1. Y₂Pt₂Ga in P4/mbm: DFT-PBEsol unit cell volume (Z = 2) 205.1 Å³
2. Li₈SrPb₃Ge₄S₁₆ in I4̄m2: DFT (r2SCAN) unit cell volume 1342 Å³, number of formula units Z 2
3. bcc Sn in Im-3m: PBE+D2 unit cell volume 55.09 Å³, number of atoms in the cell 2, volume per atom 27.55 Å³
4. Rb₂BaSiO₄ in P2₁3: DFT (r2SCAN) unit cell volume (32 atoms) 575.4 Å³
5. Y₃Cu₃O₈ in P2₁: r2SCAN+U unit cell volume (Z = 2) 375.5 Å³
6. PdAg₂Cu₃Sn₂ in Pm: PET-OMAD-S (machine-learned potential) unit cell volume 124.4 Å³, number of atoms in the cell 8, volume per atom 15.55 Å³
7. MgSnSe₂ in Pmn2₁: DFT-PBEsol (remark: doubtful: the cell's symmetry or starting geometry may have kept it from a lower structure) unit cell volume 228.5 Å³, number of atoms in the cell 8
8. ErCo₂Zn₂ in P4/nmm: DFT-PBE unit cell volume 158.0 Å³, number of atoms in the cell 10, volume per atom 15.80 Å³
9. Pt4PdAu in P4/mmm: EAM (force field) unit cell volume 92.05 Å³, number of atoms in the cell 6
10. YCo₂Zn in Pmma: DFT (r2SCAN) unit cell volume (Z = 2) 130.9 Å³
11. SrPt₅Te in P4/mmm: DFT (r2SCAN) unit cell volume 133.1 Å³, number of atoms in the cell 7
12. WTe2S2O15 in Cc: r2SCAN+D4 unit cell volume 1022 Å³, number of atoms in the cell 80
13. Ca₂MgVO₄ in Cmmm: HISS (remark: not the ground state) unit cell volume 188.2 Å³, number of atoms in the cell 16
14. GeSi₈C in R3m: r2SCAN+rVV10 unit cell volume (hexagonal axes) 549.9 Å³, number of formula units Z 3
15. Cd₂TiO₄ in P4₃22: DFT (r2SCAN) unit cell volume 364.6 Å³, number of formula units Z 4
16. PdAu₅Al₆ in C2/m: DFT-PBEsol unit cell volume (24 atoms) 389.9 Å³
17. β-niobium monohydride: DFT (r2SCAN) unit cell volume (Z = 4) 83.02 Å³
18. magnesium orthostannate in P4₁22: DFT (r2SCAN) unit cell volume 322.6 Å³, number of atoms in the cell 28
19. YAlTeO₆ in P3̄1c: DFT (r2SCAN) unit cell volume 213.5 Å³, number of atoms in the cell 18
20. AgLi2IrH6 in P-3m1: hybrid DFT (HSE06) unit cell volume (Z = 1) 107.7 Å³, volume per atom 10.77 Å³
21. Ag2CdGeTe4 in I-42m: PBEsol+D3(BJ) unit cell volume 481.4 Å³, number of formula units Z 2
22. Zr3Se5 in C2/m: r2SCAN+rVV10 unit cell volume (32 atoms) 765.1 Å³
23. NaGaI4 in Pmn21: r2SCAN+rVV10 unit cell volume 479.3 Å³, number of atoms in the cell 12, volume per atom 39.94 Å³
24. RbAgMgCl₄ in I4mm: DFT (r2SCAN) unit cell volume (Z = 2) 375.2 Å³, volume per atom 26.80 Å³